Calculated properties

Ba<sub>2</sub>Cu<sub>2</sub>Cr<sub>2</sub>TeS<sub>5</sub> [Pm]; DFT (LDA); largest atomic spin magnetic moment 2.782 Bohr magnetons
Sr<sub>3</sub>NiN<sub>2</sub>O [P4/mmm], biaxially strained by +1.5% in the (001) plane; EV93; largest atomic spin magnetic moment 1.021 Bohr magnetons
YCuF<sub>6</sub> [R-3m]; MS-PBEl; largest atomic spin magnetic moment 0.000 Bohr magnetons
VGaF<sub>3</sub> [Pm-3m]; DFT (r2SCAN); largest atomic spin magnetic moment 2.377 Bohr magnetons
Sc<sub>2</sub>V<sub>2</sub>AsP<sub>3</sub>O<sub>16</sub> [Cm], FM ordering; DFT (r2SCAN); largest atomic spin magnetic moment 1.865 Bohr magnetons
NaCuF3 [Pnma], (001) surface, 8.1 Å film; DFT (r2SCAN) (remark: doubtful: two programs disagree under PBEsol); largest atomic spin magnetic moment 0.779 Bohr magnetons
TmVO4 [I41/a]; DFT (r2SCAN); largest atomic spin magnetic moment 1.894 Bohr magnetons
Zn4MnSe4Te [I-4]; PBEsol0; largest atomic spin magnetic moment 4.474 Bohr magnetons
RbCuMnTe<sub>2</sub> [I-4m2]; DFT (LDA); largest atomic spin magnetic moment 4.006 Bohr magnetons
CoPbO6At [P312], (11-20) surface, 7.8 Å film; SOGGA; largest atomic spin magnetic moment 1.093 Bohr magnetons
BaMnSO [P2<sub>1</sub>/m], in the unit cell of BaCoSO; DFT (r2SCAN) (remark: doubtful: two programs disagree under PBEsol); largest atomic spin magnetic moment 3.827 Bohr magnetons
BaNiZnCl6 [P312]; DFT (LDA); largest atomic spin magnetic moment 1.396 Bohr magnetons
stannite-type CuMn<sub>2</sub>InSe<sub>4</sub>, -1% uniaxial strain parallel to [110]; DFT (PBEsol); largest atomic spin magnetic moment 3.994 Bohr magnetons; elastic strain energy 0.350 meV/atom; applied uniaxial stress (σ > 0 for tension) -0.475 GPa
Ti<sub>3</sub>Mn<sub>3</sub>O [P-31m], 2/2 SL; hybrid DFT (HSE06); largest atomic spin magnetic moment 3.756 Bohr magnetons
FeZn<sub>3</sub>O<sub>4</sub> [Amm2], spin spiral, turn angle 120°; PBEsol+U; largest atomic spin magnetic moment 3.733 Bohr magnetons; ΔE vs. the FM-start solution -8.268 meV per Fe atom
Ba<sub>2</sub>Sc<sub>2</sub>O<sub>5</sub> [C2/c], H<sub>O</sub> (site 2 of 4), sublattice concentration 1/20; DFT (r2SCAN); largest atomic spin magnetic moment 0.035 Bohr magnetons